Computed values

Crystal, Symmetry, Case, Method, Remark, Result
Ge25Si8Se53Te14 glass, -, -, r2SCAN+rVV10, a learned potential made the glass, density 4.29 g/cm3
CuHg2BS4, I-4, -, r2SCAN, -, Fröhlich polaron constant α of conduction electrons 0.442; E_b (electron polaron) 8.7 meV; electron polaron mass 0.11 mₑ; Frohlich coupling strength for holes 0.999; binding energy of the hole polaron 20 meV; hole-polaron mass m_pol 0.89 mₑ
Y2BiSbO6, R3, -, MACE-MPA-0+D3(BJ) (machine-learned potential), -, transverse elastic wave velocity in the polycrystal 2.141 km s⁻¹; elastic Debye temperature θ_D 277.3 K
NbTeSe, R3m, -, r2SCAN, -, formation enthalpy -0.77 eV atom⁻¹
film of RuAl(110) on trigonal Pr2O3(0001), -, -, r2SCAN+rVV10, this method failed a lab check: work of separation, work of separation per unit area 1.46 J m⁻²
cubic BaFeO3, Pm-3m, +1.2% uniaxial strain parallel to [001], MACE-MPA-0 (machine-learned potential), -, "strain energy per atom 0.725 meV atom⁻¹; σ (uniaxial, tension positive) 1.466 GPa"
ZnPdF5, C2/c, -, r2SCAN, -, E_hull 70 meV atom⁻¹; cohesion energy 3.31 eV atom⁻¹; density 4.61 g/cm3
Sr2InGa3Al4, P-4m2, -, r2SCAN, -, real dielectric function ε_1(633 nm) 5.8; ε″(633 nm) 31